Computed values

r²SCAN predicts that hexagonal ZrRuGa (P-62m) has an EFG Vzz (Zr) of 2.96 ×10²¹ V/m², a ηQ(Zr) of 0.59, an absolute value of the nuclear quadrupole coupling constant of zirconium of 12.6 MHz, a frequency of the uppermost Zr NQR line of 3.56 MHz, an EFG Vzz (Ru) of 8.05 ×10²¹ V/m² and a ηQ(Ru) of 0.00. r2SCAN+rVV10 predicts that Au2AlTe3 (Cc) has an EFG Vzz (Al) of -0.70 ×10²¹ V/m², a ηQ(Al) of 0.80, an absolute value of the nuclear quadrupole coupling constant of aluminum of 2.50 MHz and a frequency of the uppermost Al NQR line of 0.682 MHz.